DFT results

Compound & Space group & System & observed & Theory & Calculated band gap [eV] \\
\hline
ZrLiSe$_{2}$ & No. 164 & uniaxial [0001] strain of +1.5% & - & HSEsol & 0.00 \\
ordered In$_{0.625}$Ga$_{0.375}$As & No. 12 & at the lattice parameters of In$_{5}$Ga$_{3}$Sb$_{8}$ & - & HISS & 0.00 \\
In$_{2}$Au$_{2}$Pd & No. 166 & - & - & r2SCAN & 0.00 \\
zinc-blende Si$_{0.5}$Ge$_{0.5}$ & - & - & Si0.5Ge0.5 (alloy, amorphous): optical gap = 1.45 eV (film, hydrogenated a-Si,Ge:H, about 50 at.% Ge, glow discharge, Tauc plot) & HSE06 & 1.13 \\